hexagonal Ti2InN(0001) on orthorhombic indium monosulfide (101) by r²SCAN+rVV10 (remark: this method failed a lab check: work of separation) => work of separation W_sep 3.58 J/m²
Fm-3m MgO(100) on Cmce LaOS(201) by r²SCAN+rVV10 => work of separation W_sep 0.640 J/m², shortest interatomic distance across the interface 2.09 Å, interfacial dipole -0.0352 eV
P63/mmc V2AlC(0001) on Pbcn BiVO4(001) by r²SCAN+rVV10 (remark: this method failed a lab check: work of separation) => work of separation W_sep 3.13 J/m²
tetragonal bismuth oxyfluoride (001) on tetragonal thulium oxyiodide (001) by r²SCAN+rVV10 => work of separation W_sep 0.30 J/m², shortest interatomic distance across the interface 3.68 Å, interfacial dipole 0.28 eV
P4/nmm InBi(001) on Fm-3m Cu(111), fit 4 by r²SCAN+rVV10 => work of separation W_sep 1.12 J/m², shortest interatomic distance across the interface 2.66 Å, work function of InBi minus that of Cu -0.493 eV
tetragonal BaNb7O9(001) on hexagonal chromium aluminum carbide (10-10) by r²SCAN+rVV10 => work of separation W_sep 1.07 J/m², shortest interatomic distance across the interface 1.81 Å, work function of BaNb7O9 minus that of Cr2AlC -1.36 eV
I-42d ZnCN2(110) on I-42d CuInS2(101) by r²SCAN+rVV10 => work of separation W_sep 0.998 J/m², shortest interatomic distance across the interface 2.23 Å, interfacial dipole -0.250 eV
cubic gallium antimonide (111)A on hexagonal tungsten diselenide (0001) by r²SCAN+rVV10 => work of separation W_sep 0.329 J/m², shortest interatomic distance across the interface 3.46 Å, interfacial dipole 0.128 eV
tetragonal titanium trialuminide (001) on rhombohedral trinickel diselenide (10-11) by r²SCAN+rVV10 => work of separation W_sep 2.46 J/m², shortest interatomic distance across the interface 2.34 Å, work function of TiAl3 minus that of Ni3Se2 -0.193 eV
β-Mg2V2O7(001) on palmierite-type strontium orthovanadate (0001) by r²SCAN+rVV10 => work of separation W_sep 0.903 J/m², shortest interatomic distance across the interface 2.04 Å, interfacial dipole 1.68 eV
palmierite-type Ba3P2O8(0001) on titanium dioxide (101) (P4_2/mnm) by r²SCAN+rVV10 => work of separation W_sep 0.40 J/m², shortest interatomic distance across the interface 2.98 Å, interfacial dipole -0.49 eV
trigonal magnesium iodide (0001) on rhombohedral zinc metagermanate (0001) by r²SCAN+rVV10 => work of separation W_sep 0.33 J/m², shortest interatomic distance across the interface 3.07 Å, interfacial dipole -0.54 eV
fcc platinum(111) on α-Ti3SiC2(0001) by r²SCAN+rVV10 => work of separation W_sep 6.10 J/m², shortest interatomic distance across the interface 2.47 Å, work function of Pt minus that of Ti3SiC2 0.98 eV
hexagonal thulium(10-10) on cubic platinum diphosphide (100) by r²SCAN+rVV10 (remark: this method failed a lab check: work of separation) => work of separation W_sep 4.04 J/m²
cubic SrTl(110) on orthorhombic yttrium monosilicide (010) by r²SCAN+rVV10 => work of separation W_sep 1.19 J/m², shortest interatomic distance across the interface 2.95 Å, work function of SrTl minus that of YSi 0.70 eV
D03 LaMg3(100) on rhombohedral silver indium oxide (01-12) by r²SCAN+rVV10 (remark: this method failed a lab check: work of separation) => work of separation W_sep 3.16 J/m²